[r2SCAN meta-GGA] Hg8MgCdSe8Te2 (space group #5): average distance between Cd and its 4 nearest neighbours = 2.744 Å, average distance between Mg and its 4 nearest neighbours = 2.681 Å